Rh5Pt3 (P4/mmm) by r2SCAN meta-GGA → colour CIELAB (L*) 92, colour CIELAB (a*) -1, colour CIELAB (b*) 3, colour CIELAB (C*) 3
YHf8Ga3 (P4/mmm) by r2SCAN meta-GGA → theoretical band gap 0.00 eV